Computed values

GaAlO3 [R-3] by DFT (LDA) → unit-cell volume (hexagonal axes, Z = 6) 268.2 Å³, volume per atom 8.939 Å³